Computed values

P6/mmm TaB2(10-11) on C2/m Gd3BiO3(001)
functional: r²SCAN+rVV10 with HSE06 band edges
remark: this method failed a lab check: a barrier's change between two metals on one substrate; 4f levels left out
electron barrier: 0.84 eV
hole barrier: -0.22 eV

scandium tin sulfide (Sc2SnS) (R3m)
functional: DFT (r2SCAN)
formation energy: -1.4 eV per atom

SSe2Sr3 (P-3m1), at 0.5 GPa
functional: PBEsol+D3(BJ)
volume: 27 Å³ per atom

Pd3Sn(100)/strontium oxide (100)
functional: r²SCAN+rVV10
shortest distance across: 2.33 Å
interface dipole: 2.45 eV

manganese germanide (MnGe) (P6_3/mmc), (11-24) facet
functional: DFT (r2SCAN)
work function: 4.4 eV

orthorhombic CW2, isolated Co impurity
functional: DFT (r2SCAN)
remark: it replaces W; with a chemical potential of 0.0 eV for the replaced atom
heat of solution from its element: 1.00 eV

barium strontium germanide (BaSrGe) (Pnma)
functional: DFT (r2SCAN)
gap slope with pressure: -54.3 meV/GPa
calculated gap slope with log volume: 1.53 eV
calculated least direct gap slope with log volume: 1.53 eV
hydrostatic bulk modulus: 28.2 GPa

lithium samarium selenide (LiSmSe2) (R-3m)
functional: hybrid DFT (HSE06)
remark: doubtful: the run may have ended in a false, metastable or unconverged electronic or spin state
calculated band gap: 0.0 eV

Y-Pt-Ag compound Y2PtAg (P2_1/m)
functional: DFT (r2SCAN)
shear modulus: 25.8 GPa
Young's modulus: 70.5 GPa
Poisson ratio: 0.37
density: 8.59 g/cm³
hydrostatic bulk modulus: 86.8 GPa
universal anisotropy index: 0.50

copper platinum tantalum oxide (Cu3Pt2Ta2O12) (Pn-3), (110) facet
functional: r²SCAN+U
remark: may be polar
surface energy: 1.6 J/m²

sapphire (Al2O3), Ru replacing Al
functional: hybrid DFT (HSE06)
remark: further charges may be stable
zero phonon line (hole capture at charge -1): 4.38 eV
relaxation energy (hole capture at charge -1): 1.08 eV
mean phonon energy (hole capture at charge -1): 91 meV
lower bound on the Huang Rhys factor (hole capture at charge -1): 11.8
classical barrier to nonradiative capture (hole capture at charge -1): 2.52 eV
emission peak if radiative (hole capture at charge -1): 3.30 eV

calcium tin oxide (CaSnO3) (C2/c)
functional: DFT (r2SCAN)
energy above hull: 30 meV/atom
cohesive energy: 5.24 eV/atom
density: 5.49 g/cm³
formation energy with spin-orbit coupling: -2.465 eV/atom
measured: CaSnO3 (perovskite type, Pnma): density 5.572 g/cm³ (X-ray cell volume)

magnesium manganese selenide (Mg4MnSe5) (I-4)
functional: r²SCAN+rVV10
shear modulus: 16.5 GPa
Young's modulus: 44.7 GPa
Poisson ratio: 0.36
density: 3.52 g/cm³
hydrostatic bulk modulus: 51.8 GPa
universal anisotropy index: 1.2

Ag3Br2Cl6Mn (C2/m)
functional: hybrid DFT (HSE06)
calculated band gap: 0.7 eV

barium ruthenium fluoride (Ba2RuF8) (C2/m)
functional: DFT (r2SCAN)
largest spin moment within a sphere: 1.14 μB

Fe3(SO4)2(OH)5·2H2O (P1)
functional: r²SCAN+U+rVV10
elastic constant (C44): 38.7 GPa
elastic constant (C55): 32.8 GPa
elastic constant (C66): 43.0 GPa
elastic constant (C14): -1.8 GPa
elastic constant (C15): -14.6 GPa
elastic constant (C16): -16.8 GPa

La-Al compound LaAl (Pm-3m)
functional: DFT (LDA)
density of states within about 0.2 eV of the Fermi level: 0.508 states/eV per atom
mean Fermi velocity: 3.858 10⁵ m/s

Ba-Pd-Pt-Sn compound BaPdPtSn2 (I-4m2)
functional: DFT (r2SCAN)
wavelength (dip in reflectance): 540 nm
reflectance (dip in reflectance): 35 %

Mg2Ir3PtGe4 (P-4m2)
functional: DFT (r2SCAN)
resistivity times mean free path along worst axis: 33.1 ×10⁻¹⁶ Ω m²

Ag-Ga-Al compound Ag4GaAl7 (P-3m1)
functional: DFT (r2SCAN)
nearest neighbours (Ga–Al): 2.74 Å
nearest neighbours (Ag–Al): 2.77 Å

strontium nickel germanide (Sr2NiGe3) (Fmmm)
functional: DFT (r2SCAN)
electrons per atom (filled shells, Ni 3d): 9.0
band centre from the Fermi level (filled shells, Ni 3d): -1.58 eV
electrons per atom (filled shells, Ge 4s): 1.5
band centre from the Fermi level (filled shells, Ge 4s): -8.51 eV
electrons per atom (filled shells, Ge 4p): 3.3
band centre from the Fermi level (filled shells, Ge 4p): -2.50 eV

strontium copper zinc germanide (Sr2CuZn3Ge4) (P-4m2)
functional: DFT (r2SCAN)
field gradient Vzz (Sr): 1.76 ×10²¹ V/m²
field gradient's asymmetry (Sr): 0.67
quadrupole coupling size (Sr): 13.0 MHz
highest NQR line (Sr): 2.08 MHz
field gradient Vzz (Cu): -0.71 ×10²¹ V/m²
field gradient's asymmetry (Cu): 0.00

AsS6Sb3, neutral vacancy on the As sublattice in a sheet, 40-atom cell
functional: DFT (r2SCAN)
remark: doubtful
work function: 5.3 eV

chalcopyrite AgGaS2 (I-42d)
functional: DFT (r2SCAN)
electronic permittivity by r2SCAN: 6.25
measured: electronic permittivity 5.7 (chalcopyrite)

copper rhodium fluoride (Cu2RhF6) (Pnnm)
functional: DFT (r2SCAN)
elastic constant (C11): 40.9 GPa
elastic constant (C12): 28.3 GPa
elastic constant (C13): 51.4 GPa
elastic constant (C22): 87.5 GPa
elastic constant (C23): 49.1 GPa
elastic constant (C33): 137 GPa

Tutton salt Rb2Mn(SeO4)2·6H2O
functional: r²SCAN+U
energy above hull: 0.0 meV/atom
density: 2.79 g/cm³
measured: density 2.763 g/cm³

C16H20Cu2MgN2O22 (P-1)
functional: r²SCAN+rVV10
nearest neighbours (Mg–O): 2.05 Å

calcium gold fluoride (CaAu2F12) (C2)
functional: r²SCAN+rVV10
electron mass within layers: 8.3 m_e
electron density of states mass: 7.8 m_e
effective density of conduction states at 300 K: 5.5e+20 per cm³
distance to the next conduction band: 0.02 eV
hole mass: 11 m_e
hole mass within layers: 9.1 m_e

Ag3SSe3V (R3m), (02-21) facet, top layer 3 Ag, then Se, from the bulk band edges
functional: hybrid DFT (HSE06)
surface ionization energy: 6.4 eV

Yb2GaAsO6 (C2/m)
functional: DFT (r2SCAN)
nearest neighbours (As–O): 1.92 Å
nearest neighbours (Ga–O): 1.98 Å
nearest neighbours (Yb–O): 2.30 Å

Hf5Ti (P-62m)
functional: DFT (r2SCAN)
bulk modulus: 110 GPa

Al4Sb3Se (Pmm2), on the lattice of Sc4Sb3Se
functional: DFT (PBEsol)
lowest optical phonon at the zone centre (negative if imaginary): -48.63 cm⁻¹